La$_4$YSi$_2$O$_{12}$ (space group Cm); r2SCAN; unit-cell volume (38 atoms) 528.3 Å³
Li2ZnZrO4 (space group I-4m2); r2SCAN; unit-cell volume (Z = 2) 158.7 Å³
Li$_2$GeO$_3$ (space group Cmc2$_1$); r2SCAN+D4; unit-cell volume 250.6 Å³; number of formula units Z 4; volume per atom 10.44 Å³
NaScSTe (space group R3m); LDA; unit-cell volume (hexagonal axes) 273.6 Å³; number of atoms in the cell 12; volume per atom 22.80 Å³
TaRu$_3$In$_2$ (space group P4/mmm); HSE06; unit-cell volume (6 atoms) 96.23 Å³
Mg$_4$RhGa$_3$ (space group Pmm2); r2SCAN; unit-cell volume (Z = 1) 143.3 Å³
ZrMoNbN$_3$ (space group P3m1); HSE06; unit-cell volume (6 atoms) 64.15 Å³; volume per atom 10.69 Å³
Ta$_2$SnS$_6$ (space group C2/m); rev-vdW-DF2; unit-cell volume 368.3 Å³; number of atoms in the cell 18
MgZn4O5 (space group I-4m2); r2SCAN; unit-cell volume 237.0 Å³; number of formula units Z 2
SnGe (space group F-43m); LDA; unit-cell volume 218.0 Å³; number of atoms in the cell 8
Ta$_5$VRu$_6$ (space group Immm); r2SCAN; unit-cell volume (24 atoms) 371.3 Å³; volume per atom 15.47 Å³
SrIn$_2$As$_2$ (space group P6$_3$/mmc); r2SCAN; unit-cell volume 285.1 Å³; number of formula units Z 2; volume per atom 28.51 Å³
Zr$_4$WGe$_3$ (space group I4/mcm); r2SCAN; unit-cell volume 590.3 Å³; number of atoms in the cell 32
Mn2FeGa (space group F-43m); PBEsol (remark: doubtful); unit-cell volume 182.3 Å³; number of formula units Z 4; volume per atom 11.39 Å³
MgH$_2$F$_4$ (space group Pmn2$_1$); r2SCAN+rVV10; unit-cell volume (14 atoms) 128.8 Å³
WMoC$_2$ (space group Pmm2); HSE06; unit-cell volume (4 atoms) 40.83 Å³; volume per atom 10.21 Å³
LaFe$_3$Al$_9$ (space group C2/m); r2SCAN; unit-cell volume (Z = 2) 406.6 Å³
Ba4Pd5P3 (space group P1); r2SCAN; unit-cell volume (12 atoms) 311.4 Å³
Ge2BiSb3Te8 (space group Pm); r2SCAN+rVV10; unit-cell volume 430.1 Å³; number of formula units Z 1
TiTaRuCu (space group P4mm); PET-OMat-S (machine-learned potential); unit-cell volume (4 atoms) 60.10 Å³; volume per atom 15.02 Å³
Ti6VS12 (space group C2/m); r2SCAN; unit-cell volume (Z = 2) 711.4 Å³; volume per atom 18.72 Å³
SrO (space group P6$_3$/mmc); AM05; unit-cell volume (4 atoms) 80.44 Å³
InNi$_4$Ga$_3$ (space group R-3m); PBEsol; unit-cell volume (hexagonal axes, 24 atoms) 305.8 Å³
wurtzite GaSb (space group P63mc); PBEsol+D3(BJ); unit-cell volume 110.3 Å³; number of formula units Z 2